DFT-r2SCAN gives Ca2La2NiO8 in P21/c a net moment of 0.00 μB/formula unit.
r2SCAN+rVV10 gives CrMgCuTe3 in P63mc (remark: the magnetic order is undecided) a M_tot per f.u. of 3.01 μ_B.
DFT-r2SCAN predicts that Rh7Ru5 in Cmmm has a magnetic moment per formula unit of 0.00 μB.
DFT (LDA) gives Ni5FeMnCr in Immm (remark: doubtful; another spin order may be lower) a total spin moment per formula unit of 5.18 μB.